Calculated properties

Compound	Symmetry	Method	Remark	Result
AgCuO	P2$_{1}$/m	r²SCAN	-	cell volume V (Z = 4) 182.0 Å³; volume per atom 15.17 Å³
KAuH$_{2}$	R-3m	PET-MAD-S 1.6 (machine-learned potential)	doubtful: it relaxed to a cell whose proportions differ from the given one's by over 8%	cell volume V (hexagonal axes) 253.5 Å³; number of atoms in the cell 12
Sn3Se	Pmm2	PBEsol	-	cell volume V 107.7 Å³; number of atoms in the cell 4
IrCo	P63/mmc	SevenNet-0 (machine-learned potential)	not the ground state	cell volume V 50.93 Å³; number of formula units Z 2